{"formula": "orthorhombic Sr2NdCu2GaO7", "sg": "Ima2", "xc": "r2SCAN+U", "absolute value of the nuclear quadrupole coupling constant of copper [MHz]": 60.0, "highest nuclear quadrupole resonance frequency of copper [MHz]": 30.0, "principal component of the electric field gradient at the gallium site [×10²¹ V/m²]": -9.14, "asymmetry parameter of the electric field gradient at Ga": 0.13, "absolute value of the nuclear quadrupole coupling constant of gallium [MHz]": 37.8, "highest nuclear quadrupole resonance frequency of gallium [MHz]": 19.0}
{"formula": "tetragonal BiCrTiO6", "sg": "P42nm", "xc": "r2SCAN+U", "absolute value of the nuclear quadrupole coupling constant of chromium [MHz]": 3.44, "highest nuclear quadrupole resonance frequency of chromium [MHz]": 1.87, "principal component of the electric field gradient at the titanium site [×10²¹ V/m²]": -2.49, "asymmetry parameter of the electric field gradient at Ti": 0.65, "absolute value of the nuclear quadrupole coupling constant of titanium [MHz]": 14.9, "highest nuclear quadrupole resonance frequency of titanium [MHz]": 3.05}
{"formula": "C10H9BrN4OS", "sg": "P-1", "xc": "r2SCAN+rVV10", "absolute value of the nuclear quadrupole coupling constant of sulfur [MHz]": 37.4, "highest nuclear quadrupole resonance frequency of sulfur [MHz]": 19.1, "principal component of the electric field gradient at the bromine site [×10²¹ V/m²]": 74.9, "asymmetry parameter of the electric field gradient at Br": 0.04, "absolute value of the nuclear quadrupole coupling constant of bromine [MHz]": 559, "highest nuclear quadrupole resonance frequency of bromine [MHz]": 280}
{"formula": "tetragonal HfTaMnRu", "sg": "P4mm", "xc": "r2SCAN", "absolute value of the nuclear quadrupole coupling constant of manganese [MHz]": 7.98, "highest nuclear quadrupole resonance frequency of manganese [MHz]": 2.39, "principal component of the electric field gradient at the ruthenium site [×10²¹ V/m²]": -0.58, "asymmetry parameter of the electric field gradient at Ru": 0.00, "absolute value of the nuclear quadrupole coupling constant of ruthenium [MHz]": 6.50, "highest nuclear quadrupole resonance frequency of ruthenium [MHz]": 1.95}
{"formula": "tetragonal La2Ni4BiAs3", "sg": "P-4m2", "xc": "r2SCAN", "absolute value of the nuclear quadrupole coupling constant of bismuth [MHz]": 560, "highest nuclear quadrupole resonance frequency of bismuth [MHz]": 93.4}
{"formula": "triclinic CsKSiTe2S", "sg": "P-1", "xc": "r2SCAN+rVV10", "absolute value of the nuclear quadrupole coupling constant of sulfur [MHz]": 22.2, "highest nuclear quadrupole resonance frequency of sulfur [MHz]": 11.6}
{"formula": "Ca4MgZnGa2", "sg": "R-3m", "xc": "r2SCAN", "absolute value of the nuclear quadrupole coupling constant of zinc [MHz]": 2.61, "highest nuclear quadrupole resonance frequency of zinc [MHz]": 0.784, "principal component of the electric field gradient at the gallium site [×10²¹ V/m²]": 0.46, "asymmetry parameter of the electric field gradient at Ga": 0.00, "absolute value of the nuclear quadrupole coupling constant of gallium [MHz]": 1.89, "highest nuclear quadrupole resonance frequency of gallium [MHz]": 0.946}
{"formula": "orthorhombic Sr2ErCu2GaO7", "sg": "Ima2", "xc": "r2SCAN+U", "absolute value of the nuclear quadrupole coupling constant of copper [MHz]": 49.2, "highest nuclear quadrupole resonance frequency of copper [MHz]": 24.6, "principal component of the electric field gradient at the gallium site [×10²¹ V/m²]": -9.31, "asymmetry parameter of the electric field gradient at Ga": 0.22, "absolute value of the nuclear quadrupole coupling constant of gallium [MHz]": 38.5, "highest nuclear quadrupole resonance frequency of gallium [MHz]": 19.4}
{"formula": "HfCuGe", "sg": "I4/mmm", "xc": "r2SCAN", "absolute value of the nuclear quadrupole coupling constant of copper [MHz]": 7.16, "highest nuclear quadrupole resonance frequency of copper [MHz]": 4.00, "principal component of the electric field gradient at the germanium site [×10²¹ V/m²]": 5.62, "asymmetry parameter of the electric field gradient at Ge": 0.00, "absolute value of the nuclear quadrupole coupling constant of germanium [MHz]": 26.6, "highest nuclear quadrupole resonance frequency of germanium [MHz]": 4.44}
{"formula": "monoclinic CaBeOsO5", "sg": "C2/c", "xc": "r2SCAN", "absolute value of the nuclear quadrupole coupling constant of beryllium [MHz]": 0.222, "highest nuclear quadrupole resonance frequency of beryllium [MHz]": 0.121}
{"formula": "monoclinic K2TiI4Cl2", "sg": "C2/m", "xc": "r2SCAN+rVV10", "absolute value of the nuclear quadrupole coupling constant of titanium [MHz]": 31.0, "highest nuclear quadrupole resonance frequency of titanium [MHz]": 6.65, "principal component of the electric field gradient at the iodine site [×10²¹ V/m²]": 28.2, "asymmetry parameter of the electric field gradient at I": 0.34, "absolute value of the nuclear quadrupole coupling constant of iodine [MHz]": 470, "highest nuclear quadrupole resonance frequency of iodine [MHz]": 138}
{"formula": "monoclinic Gd(OH)Se", "sg": "P21/m", "xc": "r2SCAN", "absolute value of the nuclear quadrupole coupling constant of oxygen [MHz]": 6.80, "highest nuclear quadrupole resonance frequency of oxygen [MHz]": 2.04, "principal component of the electric field gradient at the hydrogen site [×10²¹ V/m²]": 4.04, "asymmetry parameter of the electric field gradient at H": 0.01, "absolute value of the nuclear quadrupole coupling constant of hydrogen [MHz]": 0.279, "highest nuclear quadrupole resonance frequency of hydrogen [MHz]": 0.210}
{"formula": "rhombohedral NaGdPo2", "sg": "R-3m", "xc": "r2SCAN+rVV10", "absolute value of the nuclear quadrupole coupling constant of gadolinium [MHz]": 11.7, "highest nuclear quadrupole resonance frequency of gadolinium [MHz]": 5.86, "principal component of the electric field gradient at the polonium site [×10²¹ V/m²]": 0.74, "asymmetry parameter of the electric field gradient at Po": 0.03}
{"formula": "Ti3Ir2CuGa2Al", "sg": "Amm2", "xc": "r2SCAN", "absolute value of the nuclear quadrupole coupling constant of gallium [MHz]": 25.7, "highest nuclear quadrupole resonance frequency of gallium [MHz]": 13.7, "principal component of the electric field gradient at the aluminum site [×10²¹ V/m²]": 1.91, "asymmetry parameter of the electric field gradient at Al": 0.69, "absolute value of the nuclear quadrupole coupling constant of aluminum [MHz]": 6.78, "highest nuclear quadrupole resonance frequency of aluminum [MHz]": 1.89}
{"formula": "tetragonal SrCu2Zn2", "sg": "I4/mmm", "xc": "r2SCAN", "absolute value of the nuclear quadrupole coupling constant of copper [MHz]": 12.8, "highest nuclear quadrupole resonance frequency of copper [MHz]": 6.42, "principal component of the electric field gradient at the zinc site [×10²¹ V/m²]": 1.43, "asymmetry parameter of the electric field gradient at Zn": 0.00, "absolute value of the nuclear quadrupole coupling constant of zinc [MHz]": 4.23, "highest nuclear quadrupole resonance frequency of zinc [MHz]": 1.27}
{"formula": "C8H5Cl2NO", "sg": "P21/c", "xc": "r2SCAN+rVV10", "absolute value of the nuclear quadrupole coupling constant of nitrogen [MHz]": 3.16, "highest nuclear quadrupole resonance frequency of nitrogen [MHz]": 2.66}
{"formula": "monoclinic BaSn6Bi2", "sg": "C2/m", "xc": "r2SCAN+rVV10", "absolute value of the nuclear quadrupole coupling constant of bismuth [MHz]": 339, "highest nuclear quadrupole resonance frequency of bismuth [MHz]": 54.1}
{"formula": "tetragonal Ti2AuGa2", "sg": "P4/mbm", "xc": "r2SCAN", "absolute value of the nuclear quadrupole coupling constant of gallium [MHz]": 21.2, "highest nuclear quadrupole resonance frequency of gallium [MHz]": 10.6}
{"formula": "Au9ZnIn2", "sg": "P-1", "xc": "r2SCAN", "absolute value of the nuclear quadrupole coupling constant of indium [MHz]": 203, "highest nuclear quadrupole resonance frequency of indium [MHz]": 33.7}
{"formula": "rhombohedral CaScBi2", "sg": "R-3m", "xc": "r2SCAN+rVV10", "absolute value of the nuclear quadrupole coupling constant of scandium [MHz]": 0.562, "highest nuclear quadrupole resonance frequency of scandium [MHz]": 0.121, "principal component of the electric field gradient at the bismuth site [×10²¹ V/m²]": -6.58, "asymmetry parameter of the electric field gradient at Bi": 0.00, "absolute value of the nuclear quadrupole coupling constant of bismuth [MHz]": 67.1, "highest nuclear quadrupole resonance frequency of bismuth [MHz]": 11.2}
{"formula": "BaSc2Ni9", "sg": "R-3m", "xc": "r2SCAN", "absolute value of the nuclear quadrupole coupling constant of scandium [MHz]": 6.27, "highest nuclear quadrupole resonance frequency of scandium [MHz]": 1.34}
{"formula": "orthorhombic ordered In2.5Ga0.5Bi", "sg": "Pbam", "xc": "r2SCAN+rVV10", "absolute value of the nuclear quadrupole coupling constant of bismuth [MHz]": 138, "highest nuclear quadrupole resonance frequency of bismuth [MHz]": 22.4}
{"formula": "hexagonal BaPd2Ag3", "sg": "P6/mmm", "xc": "r2SCAN", "absolute value of the nuclear quadrupole coupling constant of palladium [MHz]": 106, "highest nuclear quadrupole resonance frequency of palladium [MHz]": 31.8, "principal component of the electric field gradient at the silver site [×10²¹ V/m²]": 11.9, "asymmetry parameter of the electric field gradient at Ag": 0.61}
{"formula": "tetragonal Ti4TaC5", "sg": "I4/m", "xc": "r2SCAN", "absolute value of the nuclear quadrupole coupling constant of tantalum [MHz]": 95.1, "highest nuclear quadrupole resonance frequency of tantalum [MHz]": 20.4}